## a-Y₀.₉Nb₀.₁O₀.₉₇N₀.₄₂ on top of gallium nitride
r²SCAN results
remark: a learned potential made the glass
insulator density: 4.791 g/cm³
optical permittivity of the dielectric: 4.496

## Rb₃LuSb₂O₆ (space group P3̄m1)
HSE results
calculated direct band gap: 4.11 eV
calculated energy gap including spin-orbit interaction: 3.72 eV
calculated lowest direct bandgap including spin-orbit interaction: 4.05 eV

## Hf₂Ni₂AlAs (space group I4̄2d)
HSE results
calculated lowest direct bandgap: 0.753 eV

## ordered Sr₁.₅Ca₀.₅NI (space group Cm)
r²SCAN+rVV10 results
N 2p electron count per atom (filled states): 4.9
N 2p-band center vs. VBM (occupied states): -0.36 eV
I 5p electron count per atom (filled states): 5.7
I 5p-band center vs. VBM (occupied states): -3.25 eV

## NpZn₃P₃ (space group P6₃/mmc)
HSE results
calculated energy gap for one spin direction: 1.11 eV

## Fe₂RuI₈ (space group C2/m)
r²SCAN+U+rVV10 results
closest Fe–I contact distance: 2.52 Å
closest Ru–I contact distance: 2.71 Å

## SrAu5Sn2 (space group Immm)
r²SCAN results
Fermi-level density of states: 0.34 per eV per atom

## Sr₂SbBr (space group R3̄m), temperature: 900, bands: hse06, carriers: holes, doping: 19
AMSET without the carriers' screening of phonons (r²SCAN's bands fitted to HSE06's, without spin-orbit coupling) results
AMSET-predicted Seebeck coefficient α at nh = 10¹⁹ cm⁻³ and T = 900 K: 591 uV/K
peak thermoelectric power factor (PF) for holes calculated with AMSET at 900 K: 6.1 μW/(cm K²)
p-type PF_max (AMSET, best axis, 900 K): 9.2 μW/(cm K²)
AMSET peak σS² along the most favorable axis divided by σS² along the least favorable axis at equal p-type doping and 900 K: 71.3
dimensionless figure of merit at 900 K, optimized over hole concentration, for an assumed phonon thermal conductivity: 0.45

## Cu2MoSe4 (space group I-42m)
r²SCAN and r²SCAN+rVV10 results
ε∞: 8.22
ionic contribution to the dielectric constant: 0.39
n: 2.87
birefringence magnitude: 0.399
normal-incidence reflectance below the band gap: 0.233
clamped-ion polarisability: 27.4 Å³ per formula unit

## CuPtF₆ (space group P1̄)
r²SCAN+U results
calculated direct band gap: 1.58 eV

## Sr5InS6 (space group C2/m)
r²SCAN+rVV10 results
m* of holes at 5° from the a-axis: 7.2 m_0
hole effective mass along the b axis: 9.9 m_0
mh* (5° from c*): 11 m_0

## La₆Zn₅ (space group Immm)
r²SCAN results
Fermi-level density of states: 1.05 per eV per atom

## Ti3Pt (space group Pm-3n)
r²SCAN results
remark: the magnetic order is undecided
maximum local moment m_max: 0.42 μB
μ_0M_s: 0.09 T
magnitude of the spin polarization at the Fermi level: 3 %
FM stabilisation energy against the most favourable competing order: -8 meV per magnetic atom

## Ni₅SnP (space group P4/mmm)
r²SCAN results
Ni 3d electron count per atom (filled states): 8.9
occupied Ni 3d band center relative to the Fermi level: -2.26 eV
Sn 5s electron count per atom (filled states): 1.4
occupied Sn 5s band center relative to the Fermi level: -9.07 eV
Sn 5p electron count per atom (filled states): 3.1
occupied Sn 5p band center relative to the Fermi level: -4.69 eV

## Fe₂VBr₈ (space group C2/m)
r²SCAN+U+rVV10 shifted to the HSE06 gap results
real part of the refractive index for E ∥ b at 589 nm: 2.03
principal refractive index at 589 nm (33° from a): 2.46
589 nm refractive index for polarization 32° off the c-axis: 2.78

## NiVO3 (space group P-1), at 600 K
r²SCAN+U results
lattice thermal conductivity along the a axis: 6.2 W/(m K)
κL along b: 5.6 W/(m K)
κL along c: 5.6 W/(m K)

## (110) Tm₃GaN surface (space group Pm3̄m)
r²SCAN results
surface formation energy: 1.4 J/m²

## IrGe contact on SiGe(110)
r²SCAN results
areal energy density of the interface: 0.555 J/m²

## (100) C₁₁H₁₀Cl₂CuIN₂S₂ surface (space group P1̄), outermost layer Cl, subsurface H, from the bulk band edges
r²SCAN+rVV10 results
E_vac − E_CBM: 3.0 eV

## CaGa4O7 (space group C2/c), C substituting for O (site 1 of 4), 1 in 14
LDA results
calculated ε(lowest unoccupied) − ε(highest occupied): 0.160 eV

## AuSbAs2 (space group R3m)
r²SCAN results
principal component of the electric field gradient at the antimony site: -3.40 ×10²¹ V/m²
Sb-site field-gradient asymmetry parameter: 0.00
Sb quadrupolar coupling magnitude: 44.6 MHz
highest nuclear quadrupole resonance frequency of antimony: 13.4 MHz

## Mn₂Zn₂N (space group P4/mmm)
GGA-PBEsol results
minimum optical phonon frequency ω_min at the Γ point (imaginary modes negative): -73.80 cm-1

## (110) Mg₂HgTe₃ surface (space group Cc), outermost layer Hg, subsurface Te and Mg and, on the other side, outermost layer Te, subsurface Hg, Te and Mg
r²SCAN+rVV10 results
surface energy averaged over both terminations: 0.52 J/m²
half the trace of the mean surface stress tensor (tensile positive): 0.0 N/m

## BaIrIn₄ (space group Pmma)
r²SCAN results
unscreened free-carrier plasma energy ħω_p: 3.34 eV
unscreened plasma energy (minimum over polarisation directions): 2.76 eV
energy of the lowest plasmon mode: 11.76 eV
−Re(ε)/Im(ε) at a wavelength of 633 nm: 0.16
absorptance averaged over the solar spectrum in the opaque limit: 43 %
visible light transmission (VLT) through a 10 nm film: 20 %